Computed values

r2SCAN predicts that Zn4O9As2 (P21/c) has an electron band mass of 0.32 m0.

r2SCAN+rVV10 predicts that CaLiNa2Cl5 (Cmc21) has an electron band mass of 0.46 m0.